Computed values

When 2H-CuAlO2 in P63/mmc is calculated with AM05, the computed VBM–CBM gap is 1.96 eV.